Cd3HgS2Se2 (space group P3m1), +3% (0001) biaxial strain by PBE -> strain energy E_s 12.59 meV per atom, half-trace of the in-plane stress tensor (compression negative) 2.344 GPa
Mg2LaTe3F (space group P-6m2), +0.8% biaxial strain in the (0001) plane by PET-MAD-S 1.6 (machine-learned potential) -> strain energy E_s 1.395 meV per atom, half-trace of the in-plane stress tensor (compression negative) 1.079 GPa
ordered Sc0.5In0.5N (space group P-4m2), -0.5% (001) biaxial strain by PET-MAD-S 1.6 (machine-learned potential) -> strain energy E_s 0.314 meV per atom, half-trace of the in-plane stress tensor (compression negative) -0.672 GPa
HgSe2Te2Zn3 (space group Pmm2), ε_biax = +1% in the (001) plane, all other strains zero by PBEsol -> strain energy E_s 1.438 meV per atom, half-trace of the in-plane stress tensor (compression negative) 1.124 GPa
Ir2PtNiSi4 (space group Pm), +1.5% uniaxial strain along [001] by SevenNet-0 (machine-learned potential) -> strain energy E_s 0.780 meV per atom, σ (uniaxial, tension positive) 1.216 GPa
L12 HfIr3, +1.2% (001) biaxial strain by PET-OMAD-S (machine-learned potential) -> strain energy E_s 5.529 meV per atom, half-trace of the in-plane stress tensor (compression negative) 4.729 GPa
diamond-cubic Ge (space group Fd-3m), +0.75% biaxial strain in the (001) plane by Tersoff (force field) -> strain energy E_s 1.209 meV per atom, half-trace of the in-plane stress tensor (compression negative) 1.130 GPa
zinc-blende ZnO, +1% (111) biaxial strain by PBE+D4+U -> strain energy E_s 1.528 meV per atom, half-trace of the in-plane stress tensor (compression negative) 2.747 GPa
ZnSiN2 (zinc silicon nitride) (space group R3m), -3% (0001) biaxial strain by SevenNet-l3i5+D3(BJ) (machine-learned potential) -> strain energy E_s 24.63 meV per atom, half-trace of the in-plane stress tensor (compression negative) -12.86 GPa
B3InN4 (space group P-43m), +0.75% (001) biaxial strain by MACE-MPA-0 (machine-learned potential) -> strain energy E_s 1.121 meV per atom, half-trace of the in-plane stress tensor (compression negative) 2.949 GPa
ordered In0.5Ga0.5P (space group Pmn21), -0.75% (001) biaxial strain by MACE-MPA-0 (machine-learned potential) -> strain energy E_s 0.849 meV per atom, half-trace of the in-plane stress tensor (compression negative) -0.764 GPa
Ta (space group Im-3m), +3% biaxial strain in the (001) plane by r2SCAN (remark: doubtful) -> strain energy E_s 22.01 meV per atom
BiLi2O6V (space group R3), +1% (0001) biaxial strain by PBEsol -> strain energy E_s 1.371 meV per atom, half-trace of the in-plane stress tensor (compression negative) 2.435 GPa
ZnSe (zinc monoselenide), ε_biax = +3% in the (110) plane, all other strains zero by LDA -> strain energy E_s 18.17 meV per atom, half-trace of the in-plane stress tensor (compression negative) 4.144 GPa
HfPtSi (space group F-43m), ε_biax = +1.5% in the (111) plane, all other strains zero by SevenNet-l3i5 (machine-learned potential) -> strain energy E_s 8.294 meV per atom, half-trace of the in-plane stress tensor (compression negative) 4.564 GPa
sphalerite (zinc monosulfide), uniaxially strained by -2.4% along [111] by PBEsol -> strain energy E_s 4.494 meV per atom, σ (uniaxial, tension positive) -2.898 GPa